DFT results

| compound | theory | HSE06 lattice thermal conductivity along the most conductive direction at room temperature [W m-1 K-1] |
|---|---|---|
| orthorhombic ZnGeN₂ | HSE06 hybrid DFT | 66.43 |